Calculated properties

Ho5Tl3 (P63/mcm)
functional: r2SCAN meta-GGA
unit cell volume (16 atoms): 453.8 Å³

SrCdC₂N₄ (P2/m)
functional: r2SCAN meta-GGA
unit cell volume: 120.6 Å³
number of formula units Z: 1

YOs₂ (Fd3̄m)
functional: DFT (PBE)
unit cell volume: 435.4 Å³
number of atoms in the cell: 24

rhombohedral InSe
functional: PET-MAD-S 1.6+D3(BJ) (machine-learned potential)
unit cell volume (hexagonal axes, 12 atoms): 350.8 Å³
volume per atom: 29.23 Å³

BaPt₃P₄ (P6/mmm)
functional: r2SCAN meta-GGA
unit cell volume: 182.1 Å³
number of atoms in the cell: 8

ordered TiGe₁.₅Si₀.₅ (C222₁)
functional: r2SCAN meta-GGA
unit cell volume (24 atoms): 368.4 Å³

Zr₃S₅Te (R3)
functional: HSE06+D3
unit cell volume (hexagonal axes, 27 atoms): 678.5 Å³
volume per atom: 25.13 Å³

Hf₃Nb₇Cu₄ (P4/mmm)
functional: r2SCAN meta-GGA
unit cell volume (14 atoms): 237.6 Å³

Li₂RaSnSe₄ (I4̄2m)
functional: mBEEF
unit cell volume (Z = 2): 455.4 Å³

Co₂HfSi₂ (I4/mmm)
functional: PET-OMat-S (machine-learned potential)
unit cell volume: 133.6 Å³
number of formula units Z: 2

rocksalt PuSb
functional: OFR2
unit cell volume (Z = 4): 236.7 Å³
volume per atom: 29.59 Å³

YHSe₂ (Pmn2₁)
functional: optB88-vdW
unit cell volume (8 atoms): 194.4 Å³

ordered Ga₀.₅Al₀.₅Sb (Pca2₁)
functional: PET-OMat-S (machine-learned potential)
unit cell volume (16 atoms): 439.6 Å³

CuAl₅ (Pmmm)
functional: r2SCAN meta-GGA
unit cell volume (6 atoms): 90.73 Å³
volume per atom: 15.12 Å³

K₃BaCoHf₄O₁₂ (P3m1)
functional: r²SCAN+rVV10
unit cell volume (21 atoms): 291.5 Å³

In₃YSb₂Te₆ (Cm)
functional: DFT-LDA
unit cell volume: 757.8 Å³
number of atoms in the cell: 24

β-Ge₃N₄
functional: SevenNet-0 (machine-learned potential)
unit cell volume: 178.0 Å³
number of atoms in the cell: 14

Zr₄CN₃ (C2/m)
functional: r2SCAN meta-GGA
unit cell volume (16 atoms): 197.3 Å³

SnGe₃O₈ (C2/m)
functional: SevenNet-0 (machine-learned potential)
unit cell volume: 250.0 Å³
number of formula units Z: 2

CaYAgGe (F4̄3m)
functional: r2SCAN meta-GGA
unit cell volume (16 atoms): 373.8 Å³
volume per atom: 23.36 Å³

Ti₃TaC₂ (R3̄m)
functional: HSE06 hybrid DFT
unit cell volume (hexagonal axes, 36 atoms): 476.4 Å³

ZrZn5 (Cmmm)
functional: r2SCAN meta-GGA
unit cell volume (12 atoms): 187.6 Å³

In2Ga3As2Sb3 (Imm2)
functional: r2SCAN meta-GGA
unit cell volume (20 atoms): 574.3 Å³

NbZn (Pm3̄m)
functional: r2SCAN meta-GGA
unit cell volume (Z = 1): 31.90 Å³